[r2SCAN with HSE06 band edges] Y6MoO12 (space group R-3), interstitial H, in the growth that favours it most (remark: further charges may be stable): formation energy with Fermi level at valence band top (charge +1) = -2.00 eV, formation energy with Fermi level at valence band top (charge 0) = 0.61 eV, formation energy with Fermi level at valence band top (charge -1) = 5.21 eV
[r2SCAN+rVV10] trigonal ScSiTe3 (space group P-31m): elastic constant (C11) = 80.7 GPa, elastic constant (C12) = 18.6 GPa, elastic constant (C13) = 10.1 GPa, elastic constant (C33) = 28.4 GPa, elastic constant (C44) = 9.8 GPa, elastic constant (C15) = 4.1 GPa
[DFT (r2SCAN)] orthorhombic ZrRhP (space group Pnma): mean phonon frequency = 218 cm-1, Debye temperature of the mean phonon frequency = 418 K, widest phonon gap = 77 cm-1, zero point energy = 40.5 meV/atom, isochoric specific heat at 298 K = 0.300 J/(g K)
[DFT (r2SCAN)] YScRh2 (space group P4/mmm): shear modulus = 44.7 GPa, Young's modulus = 121 GPa, Poisson ratio = 0.35, density = 7.74 g/cm³, hydrostatic bulk modulus = 131 GPa, universal anisotropy index = 0.06
[DFT (r2SCAN)] hexagonal Ti4AuAsC2 (space group P-6m2), on the lattice of Ti4AuAsN2: density of states within about 0.2 eV of the Fermi level = 0.655 states/eV per atom
[DFT (r2SCAN)] monoclinic IrGeSe (space group P21), (100) face, 11.2 Å film: surface electron affinity = 5.03 eV
[r2SCAN with HSE06 band edges] monoclinic AgIn(SO4)2 (space group C2/m), point defect F(O), site 4i at 0.27 0 0.11, in the growth that favours it most: formation energy with Fermi level at valence band top (charge +1) = -0.64 eV, formation energy with Fermi level at valence band top (charge -1) = 4.04 eV
[r2SCAN+rVV10] triclinic C19H15ClN2O (space group P-1): nearest neighbours (H–N) = 1.01 Å, nearest neighbours (H–O) = 1.05 Å, nearest neighbours (C–H) = 1.08 Å, nearest neighbours (C–N) = 1.30 Å, nearest neighbours (C–O) = 1.34 Å, nearest neighbours (C–C) = 1.38 Å
[DFT (r2SCAN)] orthorhombic dicobalt nitride (space group Pnnm): elastic constant (C44) = 109 GPa, elastic constant (C55) = 115 GPa, elastic constant (C66) = 123 GPa
[r2SCAN+rVV10] rhombohedral CsLiAuSb (space group R3m): field gradient Vzz (Cs) = -9.47 ×10²¹ V/m², field gradient's asymmetry (Cs) = 0.00, quadrupole coupling size (Cs) = 0.786 MHz, highest NQR line (Cs) = 0.168 MHz, field gradient Vzz (Li) = 0.25 ×10²¹ V/m², field gradient's asymmetry (Li) = 0.00
[r2SCAN+SOC] monoclinic Ba2Ca(PO4)2 (space group C2/m), n-type conduction: Seebeck coefficient at 900 K (doping 1e+18 per cm³) = -594 μV/K, Seebeck coefficient at 900 K (doping 1e+19 per cm³) = -396 μV/K, Seebeck coefficient at 900 K (doping 1e+20 per cm³) = -207 μV/K, Seebeck coefficient at 900 K (doping 1e+21 per cm³) = -70 μV/K
[DFT (r2SCAN)] tetragonal TlGd(PO4)2 (space group I-4m2): mean Bader charge (Tl) = 1.88 e, mean Bader charge (Gd) = 2.28 e, mean Bader charge (P) = 3.87 e, mean Bader charge (O) = -1.49 e